Simulation summary

## tetragonal WZr₂N₂ in P4/nmm, spin-orbit: if heavy
the Boltzmann equation for a metal (r2SCAN, scaled by Ziman's formula, with PBEsol's spin-orbit correction) results
phonon-limited resistivity at 77 K by Ziman's formula in r2SCAN, with any correction for spin-orbit coupling: 1.32 μΩ cm